Calculated properties

Within derived from G0W0@HSE06, K8Pb2O7(O2) (P1) is found to have a widening of HSE06's gap by G0W0 of 1.61 eV. Mg2GaSbN4 (Pmn21) was studied in derived from G0W0@HSE06, where its widening of HSE06's gap by G0W0 equals 0.69 eV.